DFT results

[r2SCAN] monoclinic strontium nickel tungstate (P2_1/c): cell volume V (20 atoms) = 244.0 Å³, volume per atom = 12.20 Å³
[HISS] cubic Pd3Cd (Pm-3m): unit-cell volume = 63.89 Å³, number of formula units Z = 1
[r2SCAN] tetragonal MgZn4O5 (I4/mmm): cell volume V = 193.7 Å³, number of atoms in the cell = 20
[PBEsol] Ti2RhN (R-3m): conventional cell volume (hexagonal axes) = 144.6 Å³, number of atoms in the cell = 12
[SevenNet-l3i5 (machine-learned potential)] paraelectric lithium niobate: cell volume (hexagonal axes, 30 atoms) = 334.4 Å³
[r2SCAN] SrWN3 (P1): conventional cell volume = 143.6 Å³, number of formula units Z = 2
[LDA] tetragonal Mn3SiC (I4/mcm): unit cell volume (20 atoms) = 196.4 Å³, volume per atom = 9.820 Å³
[r2SCAN+rVV10] triclinic C14H20N2O2S (P-1): unit cell volume (78 atoms) = 708.2 Å³
[r2SCAN] cubic ScAgCuIn (F-43m): conventional cell volume (16 atoms) = 283.1 Å³, volume per atom = 17.69 Å³
[r2SCAN] tetragonal ZrTi3Ir4 (P4/mmm): unit cell volume = 125.0 Å³, number of formula units Z = 1, volume per atom = 15.63 Å³
[r2SCAN] tetragonal KTaN2 (I-42d): unit-cell volume = 293.9 Å³, number of formula units Z = 4
[r2SCAN] triclinic AgAu3O6 (P1): unit-cell volume (10 atoms) = 131.0 Å³, volume per atom = 13.10 Å³
[MACE-MPA-0 (machine-learned potential)] orthorhombic TaMo2 (Fmmm): unit cell volume = 197.9 Å³, number of formula units Z = 4
[HSE06] rhombohedral cadmium metasilicate (R-3): unit-cell volume (hexagonal axes) = 309.5 Å³, number of atoms in the cell = 30
[PBEsol] HfZrCu (I4mm): conventional cell volume (Z = 2) = 110.3 Å³
[r2SCAN] cubic LaYPd4 (F-43m): unit cell volume = 464.9 Å³, number of atoms in the cell = 24
[PBEsol] orthorhombic AgFeSnSe4 (Imma): cell volume = 615.4 Å³, number of atoms in the cell = 28
[HSEsol] KLiMgTe2 (I-4m2): unit-cell volume (Z = 2) = 301.9 Å³
[SevenNet-0 (machine-learned potential)] orthorhombic Ge2N2O (Cmc2_1): cell volume = 286.1 Å³, number of formula units Z = 4, volume per atom = 14.30 Å³
[r2SCAN] tetragonal Cd2HgSTe2 (I-4m2): cell volume V = 381.6 Å³, number of formula units Z = 2
[MACE-MPA-0 (machine-learned potential)] monoclinic Cd2SiMoO7 (Cm): unit cell volume (Z = 2) = 316.4 Å³, volume per atom = 14.38 Å³
[r2SCAN] NaCl-type yttrium arsenide: conventional cell volume (Z = 4) = 197.5 Å³
[PET-OMAD-S (machine-learned potential)] ilmenite-type potassium metaantimonate: unit cell volume (hexagonal axes, 30 atoms) = 464.2 Å³
[B3PW91] tetragonal CuHg2AlS4 (I-4): conventional cell volume (16 atoms) = 354.2 Å³, volume per atom = 22.14 Å³